Computed values

According to DFT-r2SCAN, NbNiRuZn in I-4m2 has an average Bader volume per Nb atom of 12.9 Å^3, an average Bader volume per Ni atom of 12.9 Å^3, an average Bader volume per Ru atom of 17.5 Å^3 and an average Bader volume per Zn atom of 11.8 Å^3. At the DFT-r2SCAN level, ScPd8Sn2 in Immm shows an average Bader volume per Sc atom of 9.9 Å^3, an average Bader volume per Pd atom of 17.8 Å^3 and an average Bader volume per Sn atom of 16.1 Å^3. At the r²SCAN+rVV10 level, Ba2InN in Cmcm shows an average Bader volume per Ba atom of 28.6 Å^3, an average Bader volume per In atom of 41.7 Å^3 and an average Bader volume per N atom of 19.1 Å^3. At the r²SCAN+rVV10 level, C12H10AgN3O5 in C2 shows an average Bader volume per Ag atom of 21.1 Å^3, an average Bader volume per C atom of 9.4 Å^3, an average Bader volume per O atom of 16.8 Å^3, an average Bader volume per N atom of 10.0 Å^3 and an average Bader volume per H atom of 5.8 Å^3. At the DFT-r2SCAN level, In6MoO12 in R-3 shows an average Bader volume per In atom of 11.8 Å^3, an average Bader volume per Mo atom of 8.5 Å^3 and an average Bader volume per O atom of 12.8 Å^3. At the r²SCAN+rVV10 level, Hg(ClO4)2·6H2O in P-3m1 shows an average Bader volume per Hg atom of 18.7 Å^3, an average Bader volume per H atom of 2.1 Å^3, an average Bader volume per Cl atom of 5.4 Å^3 and an average Bader volume per O atom of 16.0 Å^3. At the r²SCAN+rVV10 level, NbI2Br2 in Immm shows an average Bader volume per Nb atom of 14.2 Å^3, an average Bader volume per I atom of 39.9 Å^3 and an average Bader volume per Br atom of 34.4 Å^3. At the r²SCAN+rVV10 level, C16H19NO3 in P-1 shows an average Bader volume per C atom of 9.4 Å^3, an average Bader volume per H atom of 6.3 Å^3, an average Bader volume per O atom of 15.0 Å^3 and an average Bader volume per N atom of 8.6 Å^3. According to r²SCAN+rVV10, Cs2Ce2CdS6 in C2/m has an average Bader volume per Cs atom of 37.4 Å^3, an average Bader volume per Ce atom of 18.4 Å^3, an average Bader volume per Cd atom of 17.8 Å^3 and an average Bader volume per S atom of 32.6 Å^3. At the DFT-r2SCAN level, Mg3IrBi in Pmma shows an average Bader volume per Mg atom of 7.4 Å^3, an average Bader volume per Ir atom of 42.2 Å^3 and an average Bader volume per Bi atom of 44.1 Å^3. According to DFT-r2SCAN, Rb2Ti3O7 in P21/m has an average Bader volume per Rb atom of 24.1 Å^3, an average Bader volume per Ti atom of 7.1 Å^3 and an average Bader volume per O atom of 14.1 Å^3. According to DFT-r2SCAN, ZnGeN2 in I-42d has an average Bader volume per Zn atom of 10.5 Å^3, an average Bader volume per Ge atom of 8.6 Å^3 and an average Bader volume per N atom of 13.1 Å^3.